{"compound": "Sr2Mg6Sn3", "space_group": "P-62m", "method": "r²SCAN", "average imaginary part of the interband relative permittivity (800–2500 nm)": 18}
{"compound": "Hf4Ru3Cu", "space_group": "Pmmm", "method": "r²SCAN", "average imaginary part of the interband relative permittivity (800–2500 nm)": 27}
{"compound": "RhPd6Zn5", "space_group": "Cmmm", "method": "r²SCAN", "average imaginary part of the interband relative permittivity (800–2500 nm)": 48}
{"compound": "LaIn2Ge", "space_group": "P4mm", "method": "r²SCAN", "average imaginary part of the interband relative permittivity (800–2500 nm)": 27}
{"compound": "NbW3", "space_group": "P4/mmm", "method": "r²SCAN", "average imaginary part of the interband relative permittivity (800–2500 nm)": 29}
{"compound": "La2Rh2Ir3B4", "space_group": "Fmmm", "method": "r²SCAN", "average imaginary part of the interband relative permittivity (800–2500 nm)": 20}
{"compound": "CaMgAg2", "space_group": "P4/mmm", "method": "r²SCAN", "average imaginary part of the interband relative permittivity (800–2500 nm)": 20}
{"compound": "SrMgPdSn2", "space_group": "P4/nmm", "method": "r²SCAN", "average imaginary part of the interband relative permittivity (800–2500 nm)": 29}